Calculated properties

PBEsol predicts that tetragonal MnF2 in I4/mmm, #139 has a cell volume V (6 atoms) of 67.99 Å³.
r²SCAN gives tetragonal CaTi4Rh5 in P4/mmm, #123 a unit-cell volume (10 atoms) of 158.7 Å³.
r²SCAN predicts that Sr2CaV2O8 in R-3m has a cell volume V (hexagonal axes) of 535.5 Å³ and a number of atoms in the cell of 39.
r2SCAN+rVV10 predicts that monoclinic C5H3NO5 in C2/c, #15 has a unit cell volume of 1168 Å³ and a number of atoms in the cell of 112.
r2SCAN+rVV10 predicts that LaSbAs in C2/m has a volume of the conventional unit cell (Z = 4) of 324.1 Å³.
r2SCAN+SOC gives pyrite-type PbO2 a cell volume (12 atoms) of 154.2 Å³.
r²SCAN gives monoclinic NiGeSb2 in P21/c, #14 a unit cell volume of 695.7 Å³, a number of formula units Z of 8 and a volume per atom of 21.74 Å³.
r2SCAN+U predicts that monoclinic Ba3MgW2O9 in C2, #5 has a unit cell volume of 405.6 Å³ and a number of formula units Z of 2.
PET-OMat-S (machine-learned potential) predicts that YSi2 in P6/mmm has a conventional cell volume of 57.41 Å³ and a number of formula units Z of 1.
HSE06 gives triclinic Li5Mn6O12 in P1, #1 a cell volume (Z = 1) of 219.2 Å³.
r2SCAN+rVV10 predicts that hexagonal Ta2IrAl3 in P63/mmc, #194 has a conventional cell volume (12 atoms) of 181.8 Å³.
PBEsol predicts that tetragonal Ti4Ni in I4/m, #87 has a unit-cell volume of 149.6 Å³ and a number of atoms in the cell of 10.
r²SCAN predicts that orthorhombic LaOS in Cmce, #64 has a volume of the unit cell (Z = 8) of 469.4 Å³ and a volume per atom of 19.56 Å³.
PET-OMAD-S (machine-learned potential) predicts that tetragonal MoIrPt in I4mm, #107 has a cell volume (Z = 2) of 88.09 Å³ and a volume per atom of 14.68 Å³.
r²SCAN gives tetragonal Mg3Pd12Cu in P4/mmm, #123 a unit cell volume (16 atoms) of 238.7 Å³ and a volume per atom of 14.92 Å³.
r²SCAN predicts that tetragonal Zr5Co2Ir in I4/mcm, #140 has a cell volume V (Z = 4) of 589.1 Å³ and a volume per atom of 18.41 Å³.
Stillinger-Weber (force field) gives Cd4HgSe5 in I-4m2 a volume of the unit cell (20 atoms) of 555.5 Å³.
PBEsol gives monoclinic Hf7ZrSi2C4 in Cm, #8 a volume of the unit cell of 425.4 Å³, a number of atoms in the cell of 28 and a volume per atom of 15.19 Å³.
vdW-DF2 predicts that AlB2-type ScB2 has a cell volume (Z = 1) of 30.99 Å³ and a volume per atom of 10.33 Å³.
r²SCAN predicts that Sc6MgIr5 in Immm has a volume of the unit cell of 411.1 Å³, a number of formula units Z of 2 and a volume per atom of 17.13 Å³.
r²SCAN predicts that TiNb in Pm-3m has a unit cell volume (2 atoms) of 34.89 Å³ and a volume per atom of 17.45 Å³.
r2SCAN+rVV10 gives monoclinic Ta4NiIr7 in C2/m, #12 a volume of the unit cell (24 atoms) of 356.4 Å³.
r²SCAN predicts that In2SbAsSn2S2 in Pm has a conventional cell volume (Z = 1) of 233.2 Å³.
TPSS predicts that orthorhombic TiHfSi2 in Pmc21, #26 has a unit cell volume of 126.5 Å³ and a number of formula units Z of 2.